Tl4MnIn3S8 in R-3m
functional: r2SCAN meta-GGA
magnitude of the Mn spin magnetic moment with spin-orbit coupling: 4.03 Bohr magnetons
total spin moment (SOC included): 4.13 μB per formula unit